melt-quenched amorphous B$_{27.2}$Y$_{12.8}$O$_{60}$ was studied in r²SCAN+rVV10 (remark: a learned potential made the glass), where its mean Born charge of B equals 2.25 e, its mean Born charge of O equals -1.81 e and its mean Born charge of Y equals 3.70 e.
Within r²SCAN+rVV10, amorphous Si61Al27B12 oxynitride with 14% N (remark: a learned potential made the glass) is found to have a mean Born charge of Al of 2.68 e, a mean Born charge of B of 2.10 e, a mean Born charge of N of -1.95 e, a mean Born charge of O of -1.69 e and a mean Born charge of Si of 3.18 e.
Within r²SCAN+rVV10, melt-quenched amorphous Si$_{25.4}$Ca$_{9.7}$Mg$_{2.2}$O$_{62.7}$ (remark: a learned potential made the glass) is found to have a mean Born charge of Ca of 2.32 e, a mean Born charge of Mg of 1.98 e, a mean Born charge of O of -1.70 e and a mean Born charge of Si of 3.13 e.
amorphous Zr64Ti8Nb6Te22 oxide was studied in r²SCAN+rVV10 (remark: a learned potential made the glass), where its mean Born charge of Nb equals 5.80 e, its mean Born charge of O equals -2.48 e, its mean Born charge of Te equals 4.39 e, its mean Born charge of Ti equals 4.73 e and its mean Born charge of Zr equals 5.25 e.
melt-quenched amorphous Zn$_{26.4}$Ga$_{6.6}$Sn$_{6.2}$In$_{4.8}$O$_{55.9}$ was studied in r²SCAN+rVV10 (remark: a learned potential made the glass), where its mean Born charge of Ga equals 2.90 e, its mean Born charge of In equals 3.25 e, its mean Born charge of O equals -2.07 e, its mean Born charge of Sn equals 3.91 e and its mean Born charge of Zn equals 2.15 e.
Within r²SCAN+rVV10, melt-quenched amorphous Sn$_{24.4}$Zn$_{10.7}$Si$_{1.8}$O$_{63.1}$ (remark: a learned potential made the glass) is found to have a mean Born charge of O of -2.03 e, a mean Born charge of Si of 3.32 e, a mean Born charge of Sn of 4.02 e and a mean Born charge of Zn of 2.24 e.
Within r²SCAN+rVV10, melt-quenched amorphous In$_{24.3}$Ge$_{8.2}$Hf$_{4.9}$O$_{62.6}$ (remark: a learned potential made the glass) is found to have a mean Born charge of Ge of 3.51 e, a mean Born charge of Hf of 4.82 e, a mean Born charge of In of 3.31 e and a mean Born charge of O of -2.11 e.
amorphous Sn63Ga27W10 oxide was studied in r²SCAN+rVV10 (remark: a learned potential made the glass), where its mean Born charge of Ga equals 3.17 e, its mean Born charge of O equals -2.04 e, its mean Born charge of Sn equals 4.14 e and its mean Born charge of W equals 5.59 e.
Within r²SCAN+rVV10, melt-quenched amorphous Si$_{3.4}$Al$_{2.4}$Te$_{28}$O$_{66.3}$ (remark: a learned potential made the glass) is found to have a mean Born charge of Al of 3.16 e, a mean Born charge of O of -2.14 e, a mean Born charge of Si of 3.78 e and a mean Born charge of Te of 4.34 e.
amorphous Hf81Ba19 oxide was studied in r²SCAN+rVV10 (remark: a learned potential made the glass), where its mean Born charge of Ba equals 2.84 e, its mean Born charge of Hf equals 4.80 e and its mean Born charge of O equals -2.45 e.
Within r²SCAN+rVV10, melt-quenched amorphous Hf$_{28.5}$Al$_{10}$O$_{40.6}$N$_{20.9}$ (remark: a learned potential made the glass) is found to have a mean Born charge of Al of 2.90 e, a mean Born charge of Hf of 4.81 e, a mean Born charge of N of -3.05 e and a mean Born charge of O of -2.53 e.
melt-quenched amorphous In$_{23.8}$Zn$_{20.3}$O$_{55.9}$ was studied in r²SCAN+rVV10 (remark: a learned potential made the glass), where its mean Born charge of In equals 3.21 e, its mean Born charge of O equals -2.14 e and its mean Born charge of Zn equals 2.13 e.
amorphous Si95Mg5 oxynitride with 13% N was studied in r²SCAN+rVV10 (remark: a learned potential made the glass; the cells have voids), where its mean Born charge of Mg equals 2.04 e, its mean Born charge of N equals -1.97 e, its mean Born charge of O equals -1.67 e and its mean Born charge of Si equals 3.20 e.
melt-quenched amorphous GeSbTeS (atomic ratio Ge:Sb:Te:S = 20:5:27:48) was studied in r²SCAN+rVV10 (remark: a learned potential made the glass), where its mean Born charge of Ge equals 2.70 e, its mean Born charge of S equals -1.48 e, its mean Born charge of Sb equals 2.55 e and its mean Born charge of Te equals 0.15 e.
melt-quenched amorphous Si$_{12.4}$Ti$_{9.8}$Nb$_{9.5}$O$_{68.3}$ was studied in r²SCAN+rVV10 (remark: a learned potential made the glass), where its mean Born charge of Nb equals 5.70 e, its mean Born charge of O equals -2.15 e, its mean Born charge of Si equals 3.86 e and its mean Born charge of Ti equals 4.57 e.
Within r²SCAN+rVV10, amorphous Si77Mg23 oxide (remark: a learned potential made the glass) is found to have a mean Born charge of Mg of 1.97 e, a mean Born charge of O of -1.61 e and a mean Born charge of Si of 3.14 e.